{"compound": "CrMoTa2", "space_group": "P4/mmm", "method": "r2SCAN", "mean Bader charge (Ta) [e]": 0.44, "mean Bader charge (Mo) [e]": -0.62, "mean Bader charge (Cr) [e]": -0.25}